First-principles data

With PBE+D3(BJ), we obtain for AuGaS2 in R3m a volume of the conventional unit cell (hexagonal axes) of 266.4 Å³ and a number of formula units Z of 3.